C8H8CaO8 (P-1) by r2SCAN+rVV10 shifted to the HSE06 gap → direct absorption onset at α = 1 μm⁻¹ 3.22 eV, calculated E_onset − Eg 0.04 eV, direct absorption onset at α = 10 μm⁻¹ 3.39 eV, direct-transition absorption coefficient α(589 nm) 0.00 per μm, ideal solar conversion efficiency of a 0.5 micron thick PV cell without phonon-assisted absorption 2.7 %
Cs2SBr4 (No. 139) by r2SCAN+rVV10 shifted to the HSE06 gap → direct absorption onset at α = 1 μm⁻¹ 3.78 eV, calculated E_onset − Eg 0.81 eV, direct absorption onset at α = 10 μm⁻¹ 3.83 eV, direct-transition absorption coefficient α(589 nm) 0.00 per μm, ideal solar conversion efficiency of a 0.5 micron thick PV cell without phonon-assisted absorption 0.9 %
C14H14N2O6Sn (No. 15) by r2SCAN+rVV10 shifted to the HSE06 gap → direct absorption onset at α = 1 μm⁻¹ 4.24 eV, calculated E_onset − Eg 0.03 eV, direct absorption onset at α = 10 μm⁻¹ 4.27 eV, direct-transition absorption coefficient α(589 nm) 0.00 per μm, ideal solar conversion efficiency of a 0.5 micron thick PV cell without phonon-assisted absorption 0.0 %
NaLi2BP2O8 (No. 2) by r2SCAN shifted to the HSE06 gap → direct absorption onset at α = 1 μm⁻¹ 8.55 eV, calculated E_onset − Eg 0.62 eV, direct absorption onset at α = 10 μm⁻¹ 9.57 eV, direct-transition absorption coefficient α(589 nm) 0.00 per μm, ideal solar conversion efficiency of a 0.5 micron thick PV cell without phonon-assisted absorption 0.0 %
Rb3AcV2O8 (P-3m1) by r2SCAN shifted to the HSE06 gap → direct absorption onset at α = 1 μm⁻¹ 5.20 eV, calculated E_onset − Eg 0.00 eV, direct absorption onset at α = 10 μm⁻¹ 5.44 eV, direct-transition absorption coefficient α(589 nm) 0.00 per μm, ideal solar conversion efficiency of a 0.5 micron thick PV cell without phonon-assisted absorption 0.0 %
CsV2AsO8 (No. 147) by r2SCAN shifted to the HSE06 gap → direct absorption onset at α = 1 μm⁻¹ 4.31 eV, calculated E_onset − Eg 0.08 eV, direct absorption onset at α = 10 μm⁻¹ 4.34 eV, direct-transition absorption coefficient α(589 nm) 0.00 per μm, ideal solar conversion efficiency of a 0.5 micron thick PV cell without phonon-assisted absorption 0.0 %
radium ruthenium fluoride Ra2RuF8 (No. 12) by r2SCAN shifted to the HSE06 gap → direct absorption onset at α = 1 μm⁻¹ 4.16 eV, calculated E_onset − Eg 1.34 eV, direct absorption onset at α = 10 μm⁻¹ 6.51 eV, direct-transition absorption coefficient α(589 nm) 0.00 per μm, ideal solar conversion efficiency of a 0.5 micron thick PV cell without phonon-assisted absorption 0.2 %
C5H8N2O4S (No. 14) by r2SCAN+rVV10 shifted to the HSE06 gap → direct absorption onset at α = 1 μm⁻¹ 4.77 eV, calculated E_onset − Eg 0.01 eV, direct absorption onset at α = 10 μm⁻¹ 4.80 eV, direct-transition absorption coefficient α(589 nm) 0.00 per μm, ideal solar conversion efficiency of a 0.5 micron thick PV cell without phonon-assisted absorption 0.0 %
PbSO4 (No. 62) by r2SCAN shifted to the HSE06 gap + SOC → direct absorption onset at α = 1 μm⁻¹ 5.29 eV, calculated E_onset − Eg 0.07 eV, direct absorption onset at α = 10 μm⁻¹ 5.45 eV, direct-transition absorption coefficient α(589 nm) 0.00 per μm, ideal solar conversion efficiency of a 0.5 micron thick PV cell without phonon-assisted absorption 0.0 %
C16H12Br2CuN8 (No. 2) by r2SCAN+rVV10 shifted to the HSE06 gap → direct absorption onset at α = 1 μm⁻¹ 3.06 eV, calculated E_onset − Eg 0.16 eV, direct absorption onset at α = 10 μm⁻¹ 4.12 eV, direct-transition absorption coefficient α(589 nm) 0.00 per μm, ideal solar conversion efficiency of a 0.5 micron thick PV cell without phonon-assisted absorption 3.4 %
C6H2F4 (No. 14) by r2SCAN+rVV10 shifted to the HSE06 gap → direct absorption onset at α = 1 μm⁻¹ 5.33 eV, calculated E_onset − Eg 0.39 eV, direct absorption onset at α = 10 μm⁻¹ 5.36 eV, direct-transition absorption coefficient α(589 nm) 0.00 per μm, ideal solar conversion efficiency of a 0.5 micron thick PV cell without phonon-assisted absorption 0.0 %
C12H12BiBr3N2 (No. 2) by r2SCAN shifted to the HSE06 gap + SOC → direct absorption onset at α = 1 μm⁻¹ 3.65 eV, calculated E_onset − Eg 0.02 eV, direct absorption onset at α = 10 μm⁻¹ 3.65 eV, direct-transition absorption coefficient α(589 nm) 0.00 per μm, ideal solar conversion efficiency of a 0.5 micron thick PV cell without phonon-assisted absorption 0.7 %
titanium fluoride TiF4 (No. 62) by r2SCAN+rVV10 shifted to the HSE06 gap → direct absorption onset at α = 1 μm⁻¹ 6.93 eV, calculated E_onset − Eg 0.47 eV, direct absorption onset at α = 10 μm⁻¹ 7.04 eV, direct-transition absorption coefficient α(589 nm) 0.00 per μm, ideal solar conversion efficiency of a 0.5 micron thick PV cell without phonon-assisted absorption 0.0 %
C6H6MnN4S2 (P21/c) by r2SCAN+rVV10 shifted to the HSE06 gap → direct absorption onset at α = 1 μm⁻¹ 4.50 eV, calculated E_onset − Eg 0.03 eV, direct absorption onset at α = 10 μm⁻¹ 4.69 eV, direct-transition absorption coefficient α(589 nm) 0.00 per μm, ideal solar conversion efficiency of a 0.5 micron thick PV cell without phonon-assisted absorption 0.0 %
C12H22CdCl2N4S2 (P-1) by r2SCAN+rVV10 shifted to the HSE06 gap → direct absorption onset at α = 1 μm⁻¹ 5.17 eV, calculated E_onset − Eg 0.17 eV, direct absorption onset at α = 10 μm⁻¹ 5.40 eV, direct-transition absorption coefficient α(589 nm) 0.00 per μm, ideal solar conversion efficiency of a 0.5 micron thick PV cell without phonon-assisted absorption 0.0 %
Sr2DySbO6 (P21/c) by r2SCAN shifted to the HSE06 gap (remark: 4f levels left out) → direct absorption onset at α = 1 μm⁻¹ 6.10 eV, calculated E_onset − Eg 0.39 eV, direct absorption onset at α = 10 μm⁻¹ 6.49 eV, direct-transition absorption coefficient α(589 nm) 0.00 per μm, ideal solar conversion efficiency of a 0.5 micron thick PV cell without phonon-assisted absorption 0.0 %
cesium fluoride CsF4 (No. 14) by r2SCAN shifted to the HSE06 gap → direct absorption onset at α = 1 μm⁻¹ 4.13 eV, calculated E_onset − Eg 0.01 eV, direct absorption onset at α = 10 μm⁻¹ 4.18 eV, direct-transition absorption coefficient α(589 nm) 0.00 per μm, ideal solar conversion efficiency of a 0.5 micron thick PV cell without phonon-assisted absorption 0.0 %
C16H10AgF6N4O2Sb (P-1) by r2SCAN+rVV10 shifted to the HSE06 gap → direct absorption onset at α = 1 μm⁻¹ 3.95 eV, calculated E_onset − Eg 0.01 eV, direct absorption onset at α = 10 μm⁻¹ 4.22 eV, direct-transition absorption coefficient α(589 nm) 0.00 per μm, ideal solar conversion efficiency of a 0.5 micron thick PV cell without phonon-assisted absorption 0.0 %
Cs2MnSiO4 (No. 36) by r2SCAN+U shifted to the HSE06 gap → direct absorption onset at α = 1 μm⁻¹ 4.64 eV, calculated E_onset − Eg 0.62 eV, direct absorption onset at α = 10 μm⁻¹ 6.58 eV, direct-transition absorption coefficient α(589 nm) 0.00 per μm, ideal solar conversion efficiency of a 0.5 micron thick PV cell without phonon-assisted absorption 0.0 %
LuSBr (Pmmn) by r2SCAN+rVV10 shifted to the HSE06 gap → direct absorption onset at α = 1 μm⁻¹ 4.49 eV, calculated E_onset − Eg 0.70 eV, direct absorption onset at α = 10 μm⁻¹ 4.55 eV, direct-transition absorption coefficient α(589 nm) 0.00 per μm, ideal solar conversion efficiency of a 0.5 micron thick PV cell without phonon-assisted absorption 0.0 %
lithium strontium lead oxide Li2SrPbO4 (No. 121) by r2SCAN shifted to the HSE06 gap → direct absorption onset at α = 1 μm⁻¹ 3.10 eV, calculated E_onset − Eg 0.01 eV, direct absorption onset at α = 10 μm⁻¹ 3.43 eV, direct-transition absorption coefficient α(589 nm) 0.00 per μm, ideal solar conversion efficiency of a 0.5 micron thick PV cell without phonon-assisted absorption 3.5 %
C10H10Br4I2N2O2U (No. 2) by r2SCAN+rVV10 shifted to the HSE06 gap → direct absorption onset at α = 1 μm⁻¹ 3.64 eV, calculated E_onset − Eg 0.13 eV, direct absorption onset at α = 10 μm⁻¹ 3.83 eV, direct-transition absorption coefficient α(589 nm) 0.00 per μm, ideal solar conversion efficiency of a 0.5 micron thick PV cell without phonon-assisted absorption 0.8 %
PKU-5 (Al4B6O15) by r2SCAN shifted to the HSE06 gap → direct absorption onset at α = 1 μm⁻¹ 8.22 eV, calculated E_onset − Eg 0.46 eV, direct absorption onset at α = 10 μm⁻¹ 9.04 eV, direct-transition absorption coefficient α(589 nm) 0.00 per μm, ideal solar conversion efficiency of a 0.5 micron thick PV cell without phonon-assisted absorption 0.0 %
Cs2FeGaS4 (C2) by r2SCAN+rVV10 shifted to the HSE06 gap → direct absorption onset at α = 1 μm⁻¹ 3.00 eV, calculated E_onset − Eg 0.04 eV, direct absorption onset at α = 10 μm⁻¹ 3.40 eV, direct-transition absorption coefficient α(589 nm) 0.00 per μm, ideal solar conversion efficiency of a 0.5 micron thick PV cell without phonon-assisted absorption 4.3 %